Hf2ZrSn2Se10 (space group P-3m1) / vdW-DF-cx / computed E_g (direct) 1.109 eV
Co2InSnO6 (space group R3, no. 146) / r2SCAN+U / Co-projected ⟨ω_ph⟩ 268 cm⁻¹ / In-projected ⟨ω_ph⟩ 173 cm⁻¹ / Sn-projected ⟨ω_ph⟩ 211 cm⁻¹ / O-projected ⟨ω_ph⟩ 463 cm⁻¹
Ta3HfC4 (space group Pmmm, no. 47) / PET-MAD-S 1.6 (machine-learned potential) / wavenumber of the lowest-lying optical phonon at the Brillouin zone centre (negative if imaginary) 75.25 cm⁻¹
Ti3Mn2In (space group P4/mmm) / DFT (r2SCAN) / stiffness matrix element C11 309 GPa / stiffness matrix element C12 70.4 GPa / stiffness matrix element C13 104 GPa / stiffness matrix element C33 208 GPa / stiffness matrix element C44 62.3 GPa / stiffness matrix element C66 75.4 GPa
Fm-3m Co2MnSi(111) on P63/mcm Sc5Si3(0001) / r2SCAN+rVV10 / ideal work of separation (W_sep) 3.96 J/m² / shortest film–substrate distance 2.21 angstrom / contact potential difference -0.29 eV
Ba6Sr2MgCa3 (space group Imm2, no. 44), uniaxial strain ε = +1.5% along [100] / HSE12 / computed E_g 0.0 eV
Na4NpO5 (space group I4/m, no. 87) / DFT (r2SCAN) / magnetic moment per atom 0.1 μB/atom
Sr2Cu4AlSi (space group P-3m1, no. 164) / DFT (r2SCAN) / bulk modulus B 64 GPa